Formula  Symmetry  System  Theory  Instantaneous local moment along one axis by DMFT on the frontier bands [μB]
magnesium molybdenum oxide (MgMo₂O₄)  Fd-3m, #227  u: 3.8, j: 0.4, bands: r2scan, kelvin: 600  r²SCAN+DMFT on the frontier bands at 600 K with U = 3.8 eV and J = 0.4 eV  2.9